According to HISS, Ti4Al3 (No. 191) has a volume of the unit cell (Z = 1) of 111.4 Å³. At the r²SCAN level, CdTlP3O6 (No. 146) shows a volume of the unit cell (hexagonal axes, 33 atoms) of 564.1 Å³. At the r²SCAN level, Mg2RhGe2 (No. 127) shows a volume of the unit cell of 170.6 Å³, a number of formula units Z of 2 and a volume per atom of 17.06 Å³. At the PBE level, Mn3Sn (No. 194) shows a volume of the unit cell of 110.8 Å³ and a number of formula units Z of 2. At the HSE06 level, MnAu2Ag6 (No. 2) shows a volume of the unit cell (9 atoms) of 158.0 Å³. At the r²SCAN level, Sr2Ca2IrO6 (C2) shows a volume of the unit cell of 606.8 Å³ and a number of formula units Z of 4. According to GFN1-xTB (tight binding), BAl3P3As (No. 156) has a volume of the unit cell of 153.1 Å³ and a number of atoms in the cell of 8. At the r²SCAN level, Sr2SnO2S2 (C2/m) shows a volume of the unit cell of 279.3 Å³ and a number of atoms in the cell of 14. According to MACE-MPA-0 (machine-learned potential), AlB3N2P2 (Cm) has a volume of the unit cell (16 atoms) of 166.0 Å³. At the r²SCAN level, Pd4Se (No. 114) shows a volume of the unit cell of 158.2 Å³, a number of atoms in the cell of 10 and a volume per atom of 15.82 Å³. According to SevenNet-0 (machine-learned potential), Er2BiSe (No. 166) has a volume of the unit cell (hexagonal axes) of 321.9 Å³ and a number of formula units Z of 3. According to r²SCAN, AuIn (P63/mmc) has a volume of the unit cell of 89.40 Å³ and a number of atoms in the cell of 4. According to MACE-MPA-0 (machine-learned potential), Be2Cd3Se4Te (No. 44) has a volume of the unit cell (Z = 2) of 509.5 Å³ and a volume per atom of 25.48 Å³. According to MEAM (force field), V7Pt (No. 139) has a volume of the unit cell of 224.8 Å³ and a number of atoms in the cell of 16. According to r²SCAN, PtSeO4 (No. 82) has a volume of the unit cell (Z = 2) of 162.0 Å³ and a volume per atom of 13.50 Å³. According to r²SCAN, ZrCuAl2 (R-3m) has a volume of the unit cell (hexagonal axes, 36 atoms) of 576.4 Å³. At the LDA level, Ga3AlAs4 (No. 156) shows a volume of the unit cell (8 atoms) of 177.8 Å³. At the r²SCAN level, La3Au4Al2 (No. 12) shows a volume of the unit cell of 428.2 Å³ and a number of atoms in the cell of 18. At the PBEsol level, GdZn2Ge2 (No. 139) shows a volume of the unit cell (10 atoms) of 183.0 Å³ and a volume per atom of 18.30 Å³. At the LDA level, Cd2SnSiAs4 (No. 82) shows a volume of the unit cell of 402.9 Å³, a number of atoms in the cell of 16 and a volume per atom of 25.18 Å³. According to r²SCAN, Cu7S5SeTe (No. 160) has a volume of the unit cell (hexagonal axes) of 780.1 Å³ and a number of atoms in the cell of 42. At the MACE-MPA-0 (machine-learned potential) level, YAgO2 (No. 12) shows a volume of the unit cell (8 atoms) of 137.7 Å³. At the BEEF-vdW level, La3Zn2Ge (No. 65) shows a volume of the unit cell (Z = 2) of 324.6 Å³. At the r²SCAN level, Ti2Mo2C3 (No. 12) shows a volume of the unit cell (14 atoms) of 158.4 Å³ and a volume per atom of 11.32 Å³. At the r²SCAN level, Ti3CdTlB4 (P3m1) shows a volume of the unit cell of 112.9 Å³ and a number of atoms in the cell of 9. According to r²SCAN, Li8BaZn (No. 166) has a volume of the unit cell (hexagonal axes, Z = 3) of 729.9 Å³. According to PBE, AlB2-type ZrB2 has a volume of the unit cell (Z = 1) of 30.87 Å³. At the r²SCAN level, Nb2VS4 (No. 11) shows a volume of the unit cell of 268.1 Å³ and a number of atoms in the cell of 14. At the r²SCAN level, LiTiRhPb (No. 216) shows a volume of the unit cell (Z = 4) of 256.8 Å³. At the r²SCAN level, Li2PdPb (No. 225) shows a volume of the unit cell (16 atoms) of 258.1 Å³ and a volume per atom of 16.13 Å³. At the r2SCAN+rVV10 level, CdO (No. 223) shows a volume of the unit cell of 241.3 Å³ and a number of atoms in the cell of 12. According to r²SCAN, BaSiN2 (No. 64) has a volume of the unit cell (32 atoms) of 487.6 Å³.